Simulation summary

* VCo3Ni12 (No. 123): r2SCAN DOS(EF) 1.15 per eV per atom
* Na3TiSe3 (No. 12), gap: own, wavelength: 193, period: 100, width: 30, height: 150: Meep, on r2SCAN+rVV10 extinction ratio of the wire grid at 193 nm 26.9 dB, wire-grid transmittance T at λ = 193 nm 28 %
* Sn2MoO6 (No. 150): HSE06 computed Eg 1.47 eV
* SrGa (No. 62): r2SCAN absorption cross section per unit volume of a small sphere in water from 400 to 700 nm 25 μm²/μm³, absorption cross section per unit volume of a small sphere in water from 700 to 1350 nm 7.8 μm²/μm³
* Na2PrDyO4 (No. 119): r2SCAN shifted to the HSE06 gap (remark: 4f levels left out) E_onset (direct absorption, α = 1/μm) 5.30 eV, computed absorption edge offset above Eg 0.16 eV, E_onset (direct absorption, α = 10/μm) 6.07 eV, direct absorption coefficient at 589 nm 0.00 per μm, ideal solar conversion efficiency of a 0.5 micron thick PV cell without phonon-assisted absorption 0.0 %
* Ba3Nb2VO9 (P-3m1): r2SCAN+U net magnetic moment μ 0.00 μB per atom
* HfO(SO4) (No. 62): HSE06 computed Eg 5.93 eV
* Sc12In3Sn (P4/mmm): r2SCAN Sc 3d electron count per atom (filled states) 1.8, EF-referenced center of mass of the occupied Sc 3d partial DOS -1.11 eV, In 5s electron count per atom (filled states) 1.2, EF-referenced center of mass of the occupied In 5s partial DOS -5.91 eV, In 5p electron count per atom (filled states) 2.9, EF-referenced center of mass of the occupied In 5p partial DOS -1.93 eV
* tetragonal scheelite BiVO4 (No. 88), Hf on the vanadium site, substitution level 1/4: r2SCAN c lattice constant 11.41 Å, average nearest-neighbor distance at the 4-coordinate dopant site 2.010 Å
* K3AcNb2O8 (No. 164): r2SCAN actinium electric field gradient (Vzz) -27.2 ×10²¹ V/m², electric field gradient asymmetry η at the actinium nucleus 0.00, niobium electric field gradient (Vzz) -5.64 ×10²¹ V/m², electric field gradient asymmetry η at the niobium nucleus 0.00, magnitude of the Nb quadrupole coupling constant 43.6 MHz, highest-frequency Nb NQR line 7.27 MHz
* Y6GaTe3Se2 (No. 12): r2SCAN+rVV10 modulus of rigidity (G) 41.9 GPa, Young modulus 105 GPa, Poisson's ratio (μ) 0.25, ρ 5.91 g cm⁻³, bulk modulus (K) 69.4 GPa, Ranganathan–Ostoja-Starzewski anisotropy index 1.2
* Ca2SnTe3 (Immm): HSE06 computed Eg 1.57 eV
* Co2Ni3 (Fdd2): r2SCAN resistivity–mean free path product along the worst axis 11.6 ×10⁻¹⁶ Ω m², degree of spin polarization of the current 80 %
* LaRuSi2 (P21/m): r2SCAN volume per atom 19.1 A^3/atom
* Ni7GaSb2 (No. 139): r2SCAN real part of the relative permittivity at 633 nm -12, ε2 at 633 nm 18
* AgMgAsO4 (I-4), N on O's site: HSE06 (remark: further charges may be stable) E(0/-) - E_VBM 2.13 eV, E_CBM - E(0/-) 1.38 eV
* W5Si3(100)/cubic C(100), fit 2: r2SCAN+rVV10 (remark: this method failed a lab check: work of separation) ideal work of separation (W_sep) 2.67 J/m^2
* WRu3NiSi5 (No. 99): r2SCAN ΔHf -0.38 eV per atom
* TaCo4Al5 (P4/mmm): r2SCAN PDOS(EF) of tantalum 5d orbitals per eV per atom of Ta 0.54, PDOS(EF) of cobalt 3d orbitals per eV per atom of Co 0.42, PDOS(EF) of aluminum 3p orbitals per eV per atom of Al 0.12
* Nb3Fe (No. 223): r2SCAN average net Bader charge per Nb atom 0.31 e, average net Bader charge per Fe atom -0.92 e
* cubic ZnO2: r2SCAN convex hull distance ΔE_hull 213 meV per atom, cohesive energy of the solid 3.27 eV per atom, ρ 5.59 g cm⁻³ [observed: density = 5.5 g/cm³ (298 K)]
* Zr5AgBi3 (No. 193): r2SCAN PDOS(EF) of zirconium 4d orbitals per eV per atom of Zr 0.68, PDOS(EF) of silver 4d orbitals per eV per atom of Ag 0.066, PDOS(EF) of bismuth 6s orbitals per eV per atom of Bi 0.011, PDOS(EF) of bismuth 6p orbitals per eV per atom of Bi 0.078
* K2Mn(SO4)2·2H2O (No. 2), at the r2SCAN+U geometry: PBEsol with its own U and V m_spin(Mn) 4.28 μ_B
* MnPd6Ag (No. 123): r2SCAN ΔHf -0.20 eV per atom